[r²SCAN] orthorhombic CoIrGe (#62): magnetic moment per formula unit = 1.52 μB
[r²SCAN] orthorhombic LiAlGeO4 (#74): total spin moment = 0.00 μB per formula unit
[r²SCAN] Ti5Fe4Cu (P4/mmm) (remark: the magnetic order is undecided): magnetic moment = 0.37 μB per formula unit
[r²SCAN] tetragonal AgCuZnGeTe4 (#82): magnetic moment per formula unit = 0.00 μB
[r²SCAN] monoclinic InSb2S4I (#12): net magnetic moment per formula unit = 0.00 μB
[r²SCAN] K3Tl3RuO8 (C2/m): total magnetic moment = 0.00 μB per formula unit
[r2SCAN+rVV10] orthorhombic InPO4 (indium(III) phosphate) (#74): net magnetic moment = 0.00 μB per formula unit
[r²SCAN] trigonal YHf2N3 (#164): magnetic moment = 0.00 μB per formula unit
[r²SCAN] orthorhombic Cu(AsF6)F (#74): net magnetic moment = 0.00 μB/formula unit
[r²SCAN] rhombohedral CaAl2As2 (#166): total magnetic moment = 0.00 μB per formula unit
[r²SCAN] cubic CsRuF3 (#221): net moment per formula unit = 0.00 μB
[r2SCAN+U] rhombohedral ZnSnF6 (zinc hexafluorostannate) (#148): total spin moment per formula unit = 0.00 μB
[r²SCAN] orthorhombic FeAlO3 (#33): total magnetic moment = 0.00 μB/formula unit
[r²SCAN] trigonal CaTa2O6 (calcium metatantalate) (#162): net moment per formula unit = 0.00 μB
[GGA-PBEsol] orthorhombic FePdNi (#44): magnetic moment per formula unit = 3.70 μB
[r2SCAN+rVV10] LiYTe2 (P-421m): net moment = 0.00 μB/formula unit
[r²SCAN] triclinic Ba15GdMnSc15O40 (#1) (remark: the magnetic order is undecided): total magnetic moment per formula unit = 2.00 μB
[r²SCAN] hexagonal CeAgSn (#186): net magnetic moment = 0.00 μB per formula unit
[r²SCAN] triclinic Y4Al4O11 (#1): total magnetic moment per formula unit = 0.00 μB
[r2SCAN+rVV10] monoclinic CoTaS4 (#8): magnetic moment per formula unit = 0.00 μB
[r2SCAN+rVV10] tetragonal CdSiN2 (#122): total spin moment = 0.00 μB/formula unit
[r²SCAN] tetragonal Ni2MnGa (#123): magnetic moment per formula unit = 4.7 μB
[LDA] rhombohedral BaZrO3 (BZO) (#167): net moment per formula unit = 0.00 μB
[rev-vdW-DF2] rhombohedral CoNi2Pd (#166) (remark: another spin order may be lower): total magnetic moment = 3.31 μB per formula unit